Computed values

tin cadmium telluride SnCdTe$_{2}$ in P-6m2 by rev-vdW-DF2 -> cell volume 309.6 Å³, number of formula units Z 2
Bi2ZnTiO6 in C2/m by r²SCAN+D4 -> cell volume 316.6 Å³, number of formula units Z 2
cubic ScF$_{3}$ by DFT (r2SCAN) -> cell volume (Z = 1) 65.48 Å³
zinc-blende CdSe by DFT-LDA -> cell volume (Z = 4) 220.3 Å³
Y$_{2}$Mn$_{2}$O$_{3}$Se$_{2}$ in I4/mmm by DFT (r2SCAN) -> cell volume (18 atoms) 298.1 Å³
In$_{7}$As$_{6}$Sb in I-4m2 by GFN1-xTB (tight binding) -> cell volume 813.1 Å³, number of formula units Z 2
hafnium zirconium niobium nitride HfZrNbN$_{3}$ in P3m1 by DFT (PBE) -> cell volume 69.34 Å³, number of formula units Z 1
ordered Cs$_{0.5}$Rb$_{0.5}$NiF$_{3}$ in P4/mmm by r²SCAN+U -> cell volume 141.3 Å³, number of atoms in the cell 10
Sb$_{2}$Se$_{2}$Te in C2/m by DFT-LDA -> cell volume (Z = 2) 273.1 Å³, volume per atom 27.31 Å³
CrAl$_{3}$ intermetallic in I4/mmm by DFT (PBEsol) -> cell volume (8 atoms) 113.1 Å³
W$_{2}$CrMn intermetallic in Fm-3m by SCAN+rVV10 -> cell volume 211.5 Å³, number of formula units Z 4
Ta4CoGe in I422 by DFT (r2SCAN) -> cell volume 193.3 Å³, number of formula units Z 2
titanium molybdenum silicide Ti$_{2}$MoSi$_{6}$ in C222 by DFT (PBEsol) -> cell volume 244.4 Å³, number of atoms in the cell 18, volume per atom 13.58 Å³
lead mercury magnesium telluride Pb$_{3}$HgMgTe$_{5}$ in R3m by rSCAN -> cell volume (hexagonal axes, Z = 3) 958.7 Å³
zirconium titanium nitride Zr$_{3}$TiN$_{4}$ in P-3m1 by DFT (r2SCAN) -> cell volume 91.28 Å³, number of formula units Z 1
strontium sulfide SrS$_{3}$ in Aea2 by hybrid DFT (HSE06) -> cell volume 407.2 Å³, number of formula units Z 4, volume per atom 25.45 Å³